Simulation summary

K2NaMnCl6 in I4/m | r2SCAN + SOC | orbital magnetic moment of manganese with spins along c: -0.009 μB
Sn4Pd2Mn in R-3m | r2SCAN + SOC | orbital magnetic moment of palladium with spins along c: 0.004 μB | Pd orbital magnetic moment (spin quantization axis along a): 0.006 μB